Simulation summary

Compound, Space group, Method, Valence-band separation E_v1 − E_v2 [eV]
Tl2Ge3Br8, C2/m, r2SCAN+rVV10, 0.46
MgSnP2O7, P-1, r2SCAN, 0.32
CeHf3O8, P-1, r2SCAN, 0.01
Ra3MgNb2O9, P-3m1, r2SCAN, 0.00
BaIn2P2, P2_1/m, r2SCAN+rVV10, 0.05
HgCd2Te3, Cmc2_1, r2SCAN+rVV10, 0.00
C7H13NO4, Pc, r2SCAN+rVV10, 0.00
ZrP2S8, P-4n2, r2SCAN+rVV10, 0.00
BaGePoO6, P-6c2, r2SCAN, 0.08
RbLiZnSe2, I-4m2, r2SCAN, 0.00
Rb2Ag(BF4)F2, P1, r2SCAN, 0.67
Mg2HgS3, Fdd2, r2SCAN, 0.00
C9H10Br2N2O3, P-1, r2SCAN+rVV10, 0.06
Si2Te3S, Cm, r2SCAN+rVV10, 0.53
C8H4Cu3N7, C2/c, r2SCAN+rVV10, 0.00
C9H10N2, P2_1, r2SCAN+rVV10, 0.13